Simulation summary

Calculations on La2B4O9 (P-1) with r²SCAN yield a self-trapped hole level depth of 2.19 eV and an EST(h⁺) of 0.886 eV. Calculations on MgCl2·2H2O (C2/m) with r2SCAN+rVV10 yield a self-trapped hole level depth of 2.88 eV and an EST(h⁺) of 0.96 eV.